First-principles data

[r²SCAN] Yb₂Ru₃Ga₁₀ (P4/mbm, tetragonal): shortest Ru–Ga distance = 2.61 Å, minimum Ga–Ga interatomic distance = 2.64 Å, shortest Yb–Ga distance = 2.93 Å
[r2SCAN+rVV10] PbC₁₀N₂H₈Br₂ (C2/m, monoclinic): shortest H–C distance = 1.08 Å, shortest N–C distance = 1.34 Å, minimum C–C interatomic distance = 1.38 Å, shortest N–Pb distance = 2.66 Å, shortest H–Br distance = 2.81 Å
[r2SCAN+U+rVV10] KFe₃Cl₁₂ (R3c, rhombohedral): shortest Fe–Cl distance = 2.16 Å, shortest K–Cl distance = 3.10 Å
[r²SCAN] BaCuO₂(O₂) (P1̄, triclinic): minimum O–O interatomic distance = 1.30 Å, shortest Cu–O distance = 1.77 Å, shortest Ba–O distance = 2.58 Å
[r²SCAN] Rb4B9S9 (P-1): minimum B–B interatomic distance = 1.76 Å, shortest B–S distance = 1.76 Å, shortest Rb–S distance = 3.32 Å
[r²SCAN] CaLaON (Pmma, orthorhombic): shortest La–N distance = 2.35 Å, shortest Ca–N distance = 2.37 Å, shortest Ca–O distance = 2.44 Å
[r²SCAN] ScZrRhZn (P4mm, tetragonal): shortest Sc–Rh distance = 2.82 Å, shortest Zr–Rh distance = 2.83 Å, shortest Sc–Zn distance = 2.86 Å
[r²SCAN] LuSi (Cmcm): minimum Si–Si interatomic distance = 2.47 Å, shortest Lu–Si distance = 2.86 Å
[r2SCAN+rVV10] Na₃SmBr₆ (R3̄, rhombohedral): shortest Sm–Br distance = 2.85 Å, shortest Na–Br distance = 2.88 Å
[r2SCAN+rVV10] C₁₄H₆Br₄F₄I₂N₆ (P1̄, triclinic): shortest C–I distance = 2.09 Å
[r2SCAN+rVV10] C₅H₁₂ClNO (P2₁/c, monoclinic): shortest H–O distance = 0.98 Å, shortest H–N distance = 1.02 Å, shortest C–H distance = 1.09 Å, shortest C–Cl distance = 1.83 Å
[r²SCAN] YNiRuGe₂ (I4̄m2, tetragonal): shortest Ni–Ge distance = 2.40 Å, shortest Ru–Ge distance = 2.40 Å, shortest Y–Ge distance = 3.11 Å
[r2SCAN+rVV10] KNaHg₂Br₆ (R3̄, rhombohedral): shortest Hg–Br distance = 2.56 Å, shortest Na–Br distance = 2.89 Å, shortest K–Br distance = 3.17 Å
[r²SCAN] HfVFe (Amm2, orthorhombic): minimum Fe–Fe interatomic distance = 2.46 Å, shortest V–Fe distance = 2.46 Å, shortest Hf–Fe distance = 2.93 Å
[r²SCAN] Y₂Pt₄Al₃ (Cmce, orthorhombic): shortest Pt–Al distance = 2.52 Å, shortest Y–Pt distance = 3.01 Å
[r²SCAN] Rb₃PaU₂O₉ (P3̄m1, trigonal): shortest U–O distance = 2.17 Å, shortest Pa–O distance = 2.19 Å, shortest Rb–O distance = 3.07 Å
[r²SCAN] scheelite-type europium(II) molybdate: shortest Mo–O distance = 1.79 Å, shortest Eu–O distance = 2.52 Å
[r²SCAN] FrEuO₂ (P6₃/mmc, hexagonal): shortest Eu–O distance = 2.39 Å, shortest Fr–O distance = 3.16 Å
[r2SCAN+U] Na₂ScPuO₆ (R3̄, rhombohedral): shortest Pu–O distance = 2.00 Å, shortest Sc–O distance = 2.10 Å, shortest Na–O distance = 2.36 Å
[r2SCAN+rVV10] yttrium monotelluride (P6₃/mmc, hexagonal): shortest Y–Te distance = 3.01 Å
[r2SCAN+rVV10] MgGa₂Cl₈ (C2/c, monoclinic): shortest Ga–Cl distance = 2.13 Å, shortest Mg–Cl distance = 2.50 Å
[r²SCAN] ScMgHfAg (P4mm, tetragonal): shortest Mg–Ag distance = 2.90 Å, shortest Sc–Ag distance = 3.03 Å, shortest Sc–Hf distance = 3.12 Å
[r2SCAN+U] CoRhAsO₆ (P3̄1c, trigonal): shortest As–O distance = 1.84 Å, shortest Rh–O distance = 1.95 Å, shortest Co–O distance = 2.09 Å
[r²SCAN] VCr₃Al₂ (P4mm, tetragonal): shortest V–Cr distance = 2.48 Å, minimum Cr–Cr interatomic distance = 2.51 Å, shortest Cr–Al distance = 2.64 Å, shortest V–Al distance = 2.67 Å